{"compound": "V3GeN", "space_group": "Cmcm, no. 63", "method": "DFT-r2SCAN", "% change in a per 1% change in cell volume": 0.28, "Δb/b (%) per 1% ΔV/V": 0.55, "per cent change in c-axis length for a unit-cell volume change of 1 per cent": 0.17}
{"compound": "La4IrPSe2", "space_group": "P2/m, no. 10", "method": "r2SCAN+rVV10", "bulk resistivity times mean free path along the axis where the product is largest [×10⁻¹⁶ Ω m²]": 37.1}